| Crystal | Space group | Theory | Energy of the next band above the CBM at the same k-point, relative to the CBM [eV] | Minimum energy spacing between the highest and second-highest valence bands near the band edge [eV] | Minimum eigenvalue of the hole effective-mass tensor [m_0] | Highest hole effective mass in any crystal direction [m_0] | Magnitude of the exchange splitting of the valence band edge [eV] | Separation ΔE between the top valence band and the next lower band at the hole band edge [eV] |
|---|---|---|---|---|---|---|---|---|
| Ca2Ga3Si3O12F | #11 | r²SCAN | 1.62 | 0.00 | 2.34 | 34.81 | 0.00 | 0.21 |